Simulation summary

According to PBEsol+DMFT, Mo2 Pt2 Se10 V1 (space group No. 164) has an electronic heat capacity coefficient γ of 32.76 mJ/(mol K²).
According to DFT-r2SCAN, Cr5 Fe1 Ta6 (space group No. 71) has an energy above hull of 72 meV/atom, a cohesive energy of 5.77 eV/atom, a states at Fermi level of 0.64 per eV per atom, an unenhanced Sommerfeld coefficient of 18.1 mJ/(mol K²), a density of 13.22 g/cm³ and a formation energy with spin-orbit coupling of 0.040 eV/atom.
According to DFT-r2SCAN, Ge4 Mg1 Pd3 Sr2 (space group No. 115) has an energy above hull of 55 meV/atom, a cohesive energy of 3.95 eV/atom, a states at Fermi level of 0.48 per eV per atom, an unenhanced Sommerfeld coefficient of 11.2 mJ/(mol K²) and a density of 6.58 g/cm³.
At the DFT-r2SCAN level, Mg1 Sc2 Sn2 (space group No. 127) shows an energy above hull of 49 meV/atom, a cohesive energy of 3.81 eV/atom, a states at Fermi level of 0.37 per eV per atom, an unenhanced Sommerfeld coefficient of 4.35 mJ/(mol K²), a density of 5.01 g/cm³ and a formation energy with spin-orbit coupling of -0.552 eV/atom.
At the DFT-r2SCAN level, co-substituted Pd₅In₃ (Cu on 4/20 Pd sites, Ga on 6/12 In sites) shows a volume change on forming from the elements of -12.0 %, a heat of formation of -0.523 eV/atom and an energy above competing phases of 0.021 eV/atom.
At the DFT-r2SCAN level, Sr4IrO6 (space group R-3c) shows an isochoric heat capacity (50 K) of 47 J/(mol K), an isochoric heat capacity (100 K) of 117 J/(mol K), an isochoric heat capacity (200 K) of 198 J/(mol K), an isochoric heat capacity (298 K) of 233 J/(mol K), an isochoric heat capacity (600 K) of 263 J/(mol K) and an isochoric heat capacity (1000 K) of 270 J/(mol K).
At the DFT-r2SCAN level, Ag1 La2 Ni1 (space group No. 123) shows an energy above hull of 53 meV/atom, a cohesive energy of 4.06 eV/atom, a states at Fermi level of 1.11 per eV per atom, an unenhanced Sommerfeld coefficient of 10.44 mJ/(mol K²) and a density of 7.45 g/cm³.
According to PBEsol+DMFT, Mo1 N1 Zr2 (space group No. 71) has an electronic heat capacity coefficient γ of 7.624 mJ/(mol K²).
According to DFT-r2SCAN, Co1 Fe5 Ti6 (space group No. 65) has an energy above hull of 9 meV/atom, a cohesive energy of 4.93 eV/atom, a states at Fermi level of 0.37 per eV per atom, an unenhanced Sommerfeld coefficient of 10.4 mJ/(mol K²) and a density of 6.72 g/cm³.
According to r2SCAN+U+rVV10, Br1 I5 Rb2 V1 (space group No. 42) has an energy above hull of 68 meV/atom, a states at Fermi level of 0.40 per eV per atom, an unenhanced Sommerfeld coefficient of 8.46 mJ/(mol K²), a density of 4.60 g/cm³ and a formation energy with spin-orbit coupling of -1.046 eV/atom.
At the DFT-r2SCAN level, co-substituted NiAl (Fe on 1/10 Ni sites, In on 3/10 Al sites) (remark: it fails the test of stability) shows a volume change on forming from the elements of -13.37 %, a heat of formation of -0.4224 eV/atom and an energy above competing phases of 0.1068 eV/atom.
At the PBEsol+DMFT level, Pd4 W1 (space group No. 139) shows an electronic heat capacity coefficient γ of 7.280 mJ/(mol K²).